First-principles data

Within HSEsol, Sr4SnN4 [P-1] is found to have a cell volume (18 atoms) of 336.4 Å³ and a volume per atom of 18.69 Å³.
PdTiZr [P4/mmm] was studied in optB86b-vdW, where its unit cell volume equals 106.8 Å³ and its number of atoms in the cell equals 6.
Within r2SCAN-L, IrPS [Pmn2$_{1}$] is found to have a unit-cell volume (6 atoms) of 95.27 Å³.
Within vdW-DF3-opt2, full-Heusler Co$_{2}$FeGe is found to have a conventional cell volume of 184.2 Å³ and a number of atoms in the cell of 16.
Ba$_{2}$NbO$_{6}$Sc [P4/mmm] was studied in DFT-PBE, where its unit cell volume equals 142.9 Å³ and its number of formula units Z equals 1.
CdMg$_{2}$O$_{2}$S$_{2}$Zn [Pm] was studied in DFT (r2SCAN), where its unit cell volume equals 136.6 Å³ and its number of formula units Z equals 1.
Within DFT-PBEsol, AlGa$_{2}$InO$_{6}$ [R3] is found to have a volume of the unit cell (hexagonal axes) of 301.7 Å³, a number of formula units Z of 3 and a volume per atom of 10.06 Å³.
Within MACE-MPA-0 (machine-learned potential), AuCo$_{3}$Cu$_{3}$Sc$_{2}$ [Cm] is found to have a volume of the unit cell (Z = 2) of 254.6 Å³.